Simulation summary

With r²SCAN+rVV10, we obtain for a (011)-oriented surface of monoclinic HgC4N3H5Cl2 (P21/m, #11) (terminated by Cl (out of HCl2), with Hg beneath, from the bulk band edges) a surface electron affinity of 3.8 eV.

Calculations on a (100)-oriented surface of GdFeO3-type barium zirconium sulfide (terminated by 2 S, with Ba beneath, from the bulk band edges) with HSE06 yield a surface electron affinity of 4.9 eV.